VNi3Pt [Cm] was studied in r²SCAN with spin–orbit coupling, where its magnetic polarization J (spin only) equals 0.20 T.

Ag1 Se1 Sr1 Te2 Y1 [Cmcm] was studied in r²SCAN with spin–orbit coupling (remark: The undoped crystal's own electrons and holes change the coefficient by 10 μV/K or more up to 10¹⁸ per cm³ at 900 K, and the second set's often at heavier doping and lower temperature too. Those values hang on the gap, and on giving electrons and holes the same relaxation time. r2SCAN usually makes a gap too narrow. HSE06 gives these bands a gap of 1.37 eV), where its σ/τ at zero doping and T = 600 K equals 0.00011 ×10¹⁸ per Ω m s and its σ/τ at zero doping and T = 900 K equals 0.0069 ×10¹⁸ per Ω m s.

Within HSE06, a slab model of the (110) surface of BAs (boron monoarsenide) (thickness: approx. 12 Å) is found to have a computed minimum vertical band gap of 2.026 eV.

Co1 Cr3 Mg2 S8 [R-3m] (temperature: 600 K) was studied in r2SCAN, where its third- to second-order force ratio F<sub>3</sub>/F<sub>2</sub> in percent at classical thermal displacements equals 22, its percentage contribution of four-phonon processes to the scattering of heat-carrying phonons equals 8 and its Wigner coherence term as a percentage of total κ<sub>L</sub> equals 3.